DFT results

N12 gives LuAuO2 in R-3m a conventional cell volume (hexagonal axes, 12 atoms) of 186.4 Å³.
SevenNet-0 (machine-learned potential) predicts that InGaAsP in Pmm2 has a cell volume of 99.34 Å³ and a number of formula units Z of 1.
optB88-vdW predicts that CdInI₃ in Pmma has a volume of the unit cell of 398.1 Å³, a number of atoms in the cell of 10 and a volume per atom of 39.81 Å³.
DFT-PBEsol gives ZnSnSe₃ in R-3 a volume of the unit cell (hexagonal axes, Z = 6) of 733.6 Å³.
DFT (r2SCAN) predicts that PtPdSi in Amm2 has a cell volume (Z = 6) of 258.3 Å³.
DFT (r2SCAN) predicts that La₂RuFeSi₄ in Amm2 has a volume of the conventional unit cell of 298.0 Å³, a number of atoms in the cell of 16 and a volume per atom of 18.63 Å³.
rev-vdW-DF2 predicts that W₃S₂Se₄ in P3m1 has a cell volume (9 atoms) of 182.6 Å³.
DFT (r2SCAN) gives CsO2I in C2/c a cell volume (Z = 4) of 391.7 Å³.
vdW-DF-C09 predicts that CdAg₂S₂ in P-3m1 has a cell volume of 95.90 Å³, a number of atoms in the cell of 5 and a volume per atom of 19.18 Å³.
DFT-PBEsol gives LaScO₃ in P3m1 a unit cell volume of 67.53 Å³, a number of atoms in the cell of 5 and a volume per atom of 13.51 Å³.
hybrid DFT (HSE06) gives AgGaTeSe in I2₁2₁2₁ a unit-cell volume of 447.0 Å³, a number of atoms in the cell of 16 and a volume per atom of 27.94 Å³.
hybrid DFT (HSE06) gives RbAuS2 in P4/mbm a volume of the unit cell of 219.5 Å³ and a number of formula units Z of 2.
DFT (r2SCAN) gives Al₅P₃As₂ in C2 a unit cell volume (20 atoms) of 428.9 Å³ and a volume per atom of 21.44 Å³.
MACE-MPA-0 (machine-learned potential) gives B₆NP₄As in P3m1 a cell volume of 134.8 Å³, a number of atoms in the cell of 12 and a volume per atom of 11.23 Å³.
SevenNet-l3i5 (machine-learned potential) predicts that orthorhombic SrZrO₃ in Pnma has a unit cell volume (20 atoms) of 286.7 Å³.
MACE-MPA-0 (machine-learned potential) predicts that delta-MoN in P6₃mc has a cell volume V of 159.1 Å³, a number of formula units Z of 8 and a volume per atom of 9.944 Å³.
DFT-PBEsol predicts that Pt₃RhAl₄ in Im-3m has a unit-cell volume of 224.7 Å³ and a number of atoms in the cell of 16.
DFT (r2SCAN) predicts that Pb2MgReO6 in Fm-3m has a cell volume V of 502.0 Å³, a number of atoms in the cell of 40 and a volume per atom of 12.55 Å³.
r2SCAN+rVV10 gives GdAg₁₄Cd₆InSn₆Te₁₄Se₁₄ in P1 a unit cell volume (Z = 1) of 1692 Å³.
hybrid DFT (HSE06) predicts that FeCo₄Pd₃B₈ in P1 has a cell volume V (16 atoms) of 136.6 Å³.
DFT (r2SCAN) gives Lu₇InNb₈O₃₁ in P1 a volume of the unit cell of 569.2 Å³, a number of formula units Z of 1 and a volume per atom of 12.11 Å³.
DFT (r2SCAN) predicts that Mg₄NbRh₅ in P4/mmm has a unit-cell volume (10 atoms) of 151.3 Å³.
DFT (r2SCAN) gives CrTa₄NbC₆ in P2/m a conventional cell volume (Z = 1) of 130.8 Å³ and a volume per atom of 10.90 Å³.
SevenNet-l3i5 (machine-learned potential) gives AgCrSe₂ in R3m a unit cell volume (hexagonal axes) of 258.9 Å³ and a number of atoms in the cell of 12.
DFT (r2SCAN) predicts that VP₄ in C2/c has a volume of the conventional unit cell of 314.0 Å³, a number of atoms in the cell of 20 and a volume per atom of 15.70 Å³.
DFT-PBEsol gives LaGa₂ in I4₁/amd a unit-cell volume (Z = 4) of 276.2 Å³.
DFT (r2SCAN) predicts that TaRuRh₂ in P4/mmm has a conventional cell volume of 58.01 Å³ and a number of atoms in the cell of 4.
DFT (r2SCAN) gives AgGaSeS in Cc a volume of the unit cell of 369.6 Å³ and a number of formula units Z of 4.
PET-OMat-S (machine-learned potential) gives Fe₂CoSn₃ in Cmmm a unit cell volume (12 atoms) of 213.2 Å³.
DFT (LDA) predicts that CdZnSSe in P63mc has a conventional cell volume (8 atoms) of 180.6 Å³ and a volume per atom of 22.58 Å³.
DFT (LDA) gives B2 PdAl a unit cell volume (2 atoms) of 27.62 Å³.
DFT-PBEsol gives Ba₂SrZn in Cmm2 (remark: doubtful: it relaxed to a cell whose proportions differ from the given one's by over 8%) a unit-cell volume (8 atoms) of 338.8 Å³.